Calculated properties

Q: What does r2SCAN+U give for Bi2CuMnO6 [No. 5] (remark: without LO-TO splitting)?
A: The highest-frequency Γ mode without LO–TO splitting is 622 cm⁻¹.

Task: estimate the PET-MAD-S 1.6 (machine-learned potential) result for AlAs2Ga3Sb2 [No. 156] (remark: without LO-TO splitting).
Answer: highest-frequency Γ mode without LO–TO splitting 366 cm⁻¹

Task: estimate the r2SCAN result for Al4AsS3 [No. 139] (+3.6% uniaxial deformation along [001], cell otherwise fixed) (remark: without LO-TO splitting).
Answer: highest-frequency Γ mode without LO–TO splitting 283 cm⁻¹